Computed values

aluminum antimonate [#155] was studied in r2SCAN+rVV10, where its magnetic moment equals 0.00 μB/formula unit.

Ge<sub>2</sub>HoNaTe<sub>4</sub> [#55] was studied in r2SCAN+rVV10 (remark: 4f moments left out), where its total magnetic moment per formula unit equals 0.00 μB.

Within r²SCAN, fluorite-type PtSn<sub>2</sub> is found to have a magnetic moment per formula unit of 0.00 μB.

Within GGA-PBE, CoFePd<sub>2</sub> [#123] is found to have a magnetic moment of 5.55 μB per formula unit.

Within r2SCAN+D4, vanadium(V) oxide [#12] is found to have a net magnetic moment per formula unit of 0.00 μB.

Ag<sub>16</sub>Ge<sub>8</sub>Hg<sub>7</sub>PdS<sub>32</sub> [#1] was studied in r2SCANh, where its net moment equals 2.00 μB per formula unit.

B<sub>4</sub>MgRh [#65] was studied in LDA, where its net moment equals 0.00 μB per formula unit.

Within GGA-PBEsol, Cr<sub>2</sub>I<sub>2</sub>OTe [#25] (remark: another spin order may be lower) is found to have a net moment of 6.11 μB per formula unit.

hafnium molybdate [#163] was studied in r2SCAN+rVV10, where its net magnetic moment equals 0.00 μB per formula unit.

Within HSEsol, Ti5CrN6 [C2/m] (remark: not the ground state) is found to have a net moment of 2.35 μB/formula unit.

Co<sub>3</sub>GeSi<sub>2</sub> [#65] was studied in vdW-DF (remark: another spin order may be lower), where its net moment per formula unit equals 1.60 μB.

Within r2SCAN0, HfO<sub>4</sub>Zn<sub>2</sub> [#12] is found to have a magnetic moment per formula unit of 0.00 μB.

NiAs-type CrTe [P63/mmc] was studied in HSE06, where its total magnetic moment equals 3.99 μB per formula unit.

V5OsSi2 [P-4m2] was studied in r²SCAN, where its total magnetic moment equals 0.00 μB/formula unit.

Within r2SCAN+U, AmCrF<sub>6</sub>Li [#14] is found to have a total spin moment of 10.00 μB per formula unit.

Within GGA-PBE, As<sub>2</sub>CuTi [#129] is found to have a total spin moment per formula unit of 0.00 μB.

Within rev-vdW-DF2, ZrSn2Se4 [Pnma] is found to have a magnetic moment per formula unit of 0.00 μB.

Co<sub>4</sub>GeMn<sub>2</sub>Si [#123] was studied in PBEsol+SOC, where its magnetic moment per formula unit equals 9.99 μB.

Within r2SCAN+rVV10, BrGaS<sub>4</sub>Zn<sub>3</sub> [#82] is found to have a magnetic moment per formula unit of 0.00 μB.

Mg<sub>2</sub>PdRh [#225] was studied in r²SCAN, where its total spin moment equals 0.00 μB/formula unit.

Within r2SCAN+D4, C<sub>6</sub>H<sub>8</sub>S<sub>3</sub> [#5] is found to have a total spin moment of 0.00 μB per formula unit.

berthierite (FeS<sub>4</sub>Sb<sub>2</sub>) was studied in RPBE (remark: in its own antiferromagnetic order), where its total spin moment equals 0.00 μB/formula unit.

RuSSb [#216] was studied in GGA-PBE, where its net magnetic moment equals 0.00 μB per formula unit.

Within r²SCAN, Au<sub>2</sub>V [#71] is found to have a total spin moment of 0.00 μB/formula unit.